First-principles data

monoclinic Tl3Mn2CrTe6 (space group C2/m) by r²SCAN+rVV10 -> E_above_hull 2 meV/atom, cohesive energy 3.16 eV/atom, total DOS at the Fermi energy 0.37 per eV per atom, bare electronic specific heat coefficient γ 10.6 mJ/(mol K²), calculated density 7.56 g/cc, formation energy per atom including spin-orbit coupling -0.407 eV/atom
Sr3Cu4Zn7 (space group C2/m) by r²SCAN -> E_above_hull 49 meV/atom, cohesive energy 2.39 eV/atom, total DOS at the Fermi energy 0.51 per eV per atom, bare electronic specific heat coefficient γ 16.8 mJ/(mol K²), calculated density 5.86 g/cc
ScAu2Zn2Ga2 (space group R-3m) by r²SCAN -> E_above_hull 26 meV/atom, cohesive energy 3.21 eV/atom, total DOS at the Fermi energy 0.28 per eV per atom, bare electronic specific heat coefficient γ 4.62 mJ/(mol K²), calculated density 9.71 g/cc, formation energy per atom including spin-orbit coupling -0.447 eV/atom
monoclinic Sc8MgZr2 (space group C2/m) by r²SCAN -> E_above_hull 58 meV/atom, cohesive energy 4.07 eV/atom, total DOS at the Fermi energy 1.10 per eV per atom, bare electronic specific heat coefficient γ 28.5 mJ/(mol K²), calculated density 3.49 g/cc
tetragonal La2PtCu3Ge4 (space group P-4m2) by r²SCAN -> E_above_hull 45 meV/atom, cohesive energy 4.74 eV/atom, total DOS at the Fermi energy 0.33 per eV per atom, bare electronic specific heat coefficient γ 7.9 mJ/(mol K²), calculated density 8.58 g/cc, formation energy per atom including spin-orbit coupling -0.663 eV/atom
rocksalt americium monotelluride (AmTe) by r²SCAN+rVV10 -> E_above_hull 0.0 meV/atom, cohesive energy 4.27 eV/atom, total DOS at the Fermi energy 0.20 per eV per atom, bare electronic specific heat coefficient γ 0.96 mJ/(mol K²), calculated density 9.32 g/cc, formation energy per atom including spin-orbit coupling -1.646 eV/atom
monoclinic HfPd6Au2 (space group C2/m) by r²SCAN -> E_above_hull 28 meV/atom, cohesive energy 4.64 eV/atom, total DOS at the Fermi energy 0.33 per eV per atom, bare electronic specific heat coefficient γ 7.11 mJ/(mol K²), calculated density 14.05 g/cc, formation energy per atom including spin-orbit coupling -0.451 eV/atom
hexagonal Ca3EuPt2Si6 (space group P6/mmm) by r²SCAN -> E_above_hull 0.0 meV/atom, cohesive energy 4.86 eV/atom, total DOS at the Fermi energy 0.24 per eV per atom, bare electronic specific heat coefficient γ 6.8 mJ/(mol K²), calculated density 5.56 g/cc, formation energy per atom including spin-orbit coupling -0.877 eV/atom
La2ScGa2 (space group C2/m) by r²SCAN -> E_above_hull 32 meV/atom, cohesive energy 4.09 eV/atom, total DOS at the Fermi energy 0.66 per eV per atom, bare electronic specific heat coefficient γ 7.80 mJ/(mol K²), calculated density 5.60 g/cc
monoclinic Y4AuSeS2 (space group P2/m) by r²SCAN -> E_above_hull 35 meV/atom, cohesive energy 5.39 eV/atom, total DOS at the Fermi energy 0.56 per eV per atom, bare electronic specific heat coefficient γ 10.48 mJ/(mol K²), calculated density 6.26 g/cc, formation energy per atom including spin-orbit coupling -1.868 eV/atom
tetragonal Ti4VH10 (space group I4/m) by r²SCAN -> E_above_hull 10 meV/atom, cohesive energy 3.60 eV/atom, total DOS at the Fermi energy 0.42 per eV per atom, bare electronic specific heat coefficient γ 14.8 mJ/(mol K²), calculated density 3.99 g/cc
rhombohedral Y2SiTe (space group R3m) by r²SCAN+rVV10 -> E_above_hull 96 meV/atom, cohesive energy 5.23 eV/atom, total DOS at the Fermi energy 0.10 per eV per atom, bare electronic specific heat coefficient γ 0.92 mJ/(mol K²), calculated density 5.02 g/cc, formation energy per atom including spin-orbit coupling -1.226 eV/atom